{"formula": "Fe4WO9", "sg": "P-1", "xc": "r2SCAN+U, with HSE06's ε∞", "highest phonon frequency at Γ with the non-analytical term correction [cm^-1]": 886, "largest principal refractive index": 2.49}